Calculated properties

r²SCAN+rVV10 predicts that a-Zn0.65Sn0.35O1.35 (remark: a learned potential made the glass) has a mean Z*_O of -2.07 e, a mean Z*_Sn of 3.98 e and a mean Z*_Zn of 2.17 e.

r²SCAN predicts that CaHfTaIr2 [I-4m2] has an optical dielectric constant (real part, 633 nm) of 1.9 and an ε2 at 633 nm of 14.